Computed values

crystal; symmetry; theory; result
Sr2Mg(AsO4)2; P21/c; DFT-r2SCAN; "conventional cell volume 748.8 Å³; number of atoms in the cell 52"
rocksaline MgMoN2; -; DFT-r2SCAN; "conventional cell volume (8 atoms) 77.68 Å³; volume per atom 9.710 Å³"
SrNb5O13; Pbcm; DFT-r2SCAN; "conventional cell volume (Z = 4) 998.6 Å³; volume per atom 13.14 Å³"
ScZrAl; P4/nmm; mBEEF; "conventional cell volume 125.1 Å³; number of atoms in the cell 6"
Mo3As2O12; P31m; DFT-PBE; conventional cell volume (17 atoms) 280.2 Å³
YPd2Ge2; P4/nmm; r²SCAN+rVV10; "conventional cell volume 181.3 Å³; number of formula units Z 2; volume per atom 18.13 Å³"
germanium monotelluride; Pnma; rVV10; "conventional cell volume 232.9 Å³; number of formula units Z 4"
In3GaTe2Se2; P3m1; PET-OMAD-S+D3(BJ) (machine-learned potential); "conventional cell volume 230.6 Å³; number of formula units Z 1"